Calculated properties

Hf₂VFe₃ [R-3m] was studied in r²SCAN, where its zz component of the Hf electric-field-gradient tensor in its principal axis system equals 0.14 ×10²¹ V/m², its electric field gradient asymmetry η at the hafnium nucleus equals 0.00, its Hf quadrupolar coupling constant CQ (absolute value) equals 11.5 MHz, its highest NQR transition frequency for Hf equals 2.47 MHz, its zz component of the V electric-field-gradient tensor in its principal axis system equals -2.67 ×10²¹ V/m² and its electric field gradient asymmetry η at the vanadium nucleus equals 0.00.
Within r²SCAN, TiCrAs [P-62m] is found to have a ⟨V_Bader⟩(Ti) of 11.1 Å^3, a ⟨V_Bader⟩(Cr) of 12.6 Å^3 and a ⟨V_Bader⟩(As) of 21.1 Å^3.
TiGa₂ [I4₁/amd] was studied in r²SCAN, where its real permittivity ε′ at 633 nm equals 4.5 and its imaginary dielectric function ε2(633 nm) equals 23.
Within r²SCAN, TaW7 [P4/mmm] is found to have an electrical resistivity along the a axis at room temperature of 5.4 μΩ cm and a c-axis resistivity at room temperature of 5.5 μΩ cm.
A neutral Se vacancy defect (site 1 of 3) in Pb₅SnSe₃Te₃ [Cm] (36-atom cell, from the pure elements) was studied in N12 (remark: doubtful: it includes the strain energy of another functional's geometry), where its formation enthalpy equals 2.11 eV.
Ag in an interstitial position in ordered In₀.₇₅Ga₁.₂₅O₃ [Ia-3d] was studied in r2SCAN, against HSE06's band edges, where its depth of the defect's deepest level from the nearer band edge equals 1.45 eV.
Rb₃TcH₈ [I-42m] was studied in r²SCAN, where its zz component of the Tc electric-field-gradient tensor in its principal axis system equals 9.69 ×10²¹ V/m², its electric field gradient asymmetry η at the technetium nucleus equals 0.00, its Tc quadrupolar coupling constant CQ (absolute value) equals 30.2 MHz and its highest NQR transition frequency for Tc equals 5.04 MHz.
Within r²SCAN, Ca2CrN3 [C2/c] is found to have a formation enthalpy of -1.12 eV/atom.